DFT results

- As2 K1 Sn2 in P63/mmc: r²SCAN+rVV10 magnetic moment 0.00 μB per formula unit
- Ba1 La1 Os2 S1 Sn1 Zr3 in P4/nmm: r²SCAN magnetic moment 0.00 μB per formula unit
- Mn3HgTe4 in P1: r²SCAN magnetic moment 0.00 μB per formula unit
- Li6 Mn2 O5 in P-1: r²SCAN magnetic moment 0.00 μB per formula unit
- L21 Co2TiSn: r²SCAN magnetic moment 2.0 μB per formula unit
- Sn7 Ti10 in P-31m: r²SCAN magnetic moment 0.00 μB per formula unit
- Ba1 Pt1 Si3 in I4mm: r²SCAN magnetic moment 0.00 μB per formula unit
- Co1 Ni1 O3 in R-3: LDA magnetic moment 0.00 μB per formula unit
- Ge1 O21 Sr7 Ti6 in R-3: r²SCAN magnetic moment 0.00 μB per formula unit
- Ag1 Sb2 U1 in P4/nmm: r²SCAN (remark: another spin order may be lower) magnetic moment 2.74 μB per formula unit
- C1 Hf24 O64 Si7 in P-42m: r²SCAN magnetic moment 0.00 μB per formula unit
- S3 Se7 Sn3 V2 in P3m1: vdW-DF-C09 (remark: another spin order may be lower) magnetic moment 2.22 μB per formula unit